DFT results

Within r2SCAN+U, orthorhombic trinickel bis(arsenate) is found to have a field gradient Vzz (As) of 6.04 ×10²¹ V/m², a field gradient's asymmetry (As) of 0.25, a quadrupole coupling size (As) of 45.4 MHz and a highest NQR line (As) of 22.9 MHz.
orthorhombic AlBa$_{3}$P$_{3}$ (space group #62) was studied in r2SCAN+rVV10, where its field gradient Vzz (Al) equals -1.79 ×10²¹ V/m², its field gradient's asymmetry (Al) equals 0.26, its quadrupole coupling size (Al) equals 6.34 MHz and its highest NQR line (Al) equals 1.88 MHz.
alpha-anhydrous beryllium sulfate was studied in r2SCAN shifted to the HSE06 gap, where its refractive index at long wavelengths equals 1.55, its electronic permittivity equals 2.39, its refractive index at 589 nm equals 1.56, its birefringence at long wavelengths equals 0.010, its birefringence at 589 nm equals 0.010 and its Abbe number equals 96.
tetragonal Li$_{7}$MnN$_{4}$ (space group #137) was studied in r2SCAN, where its field gradient Vzz (Mn) equals 2.07 ×10²¹ V/m², its field gradient's asymmetry (Mn) equals 0.07, its quadrupole coupling size (Mn) equals 16.5 MHz, its highest NQR line (Mn) equals 4.95 MHz, its field gradient Vzz (N) equals 2.60 ×10²¹ V/m² and its field gradient's asymmetry (N) equals 0.52.
an ErAu$_{2}$ contact on GaN(0001) was studied in r2SCAN, where its interface energy equals 1.06 J/m².
HfNiCuAl (space group P63mc) was studied in r2SCAN, where its field gradient Vzz (Al) equals 4.17 ×10²¹ V/m², its field gradient's asymmetry (Al) equals 0.00, its quadrupole coupling size (Al) equals 14.8 MHz and its highest NQR line (Al) equals 4.43 MHz.
Within r2SCAN, orthorhombic GaO$_{3}$Sb (space group #62) (at the lattice parameters of SbInO$_{3}$) (remark: doubtful) is found to have a hole mass (harmonic mean over directions) of 1.652 m_e.
a Sc contact on AlGaN$_{2}$(10$\bar{1}$0) was studied in r2SCAN, where its interface energy equals -4.48 J/m².